DFT results

Crystal, Symmetry, Method, Result
CdBiO2Cl, "P2_1/m, monoclinic", PBE+D3(BJ), conventional cell volume (10 atoms) 191.1 Å³
Cd6S5Te, "P3m1, trigonal", Stillinger-Weber (force field), conventional cell volume 314.3 Å³; number of formula units Z 1
Sc4GeO8, "C2/m, monoclinic", HSE06, conventional cell volume 310.0 Å³; number of atoms in the cell 26; volume per atom 11.92 Å³
Y3GeC, Cmcm, r2SCAN+SOC, conventional cell volume (20 atoms) 445.2 Å³
LuSc2Mn3O9, P63cm, PBE+U, conventional cell volume 350.1 Å³; number of formula units Z 2
PdPt2Al4, C2/m, SevenNet-0 (machine-learned potential), conventional cell volume 226.2 Å³; number of formula units Z 2
Ag2NiFeSe4, "I-4, tetragonal", r2SCAN+rVV10, conventional cell volume (16 atoms) 364.8 Å³
LaH (lanthanum monohydride), "P6_3/mmc, hexagonal", MACE-MPA-0 (machine-learned potential), conventional cell volume 72.23 Å³; number of formula units Z 2; volume per atom 18.06 Å³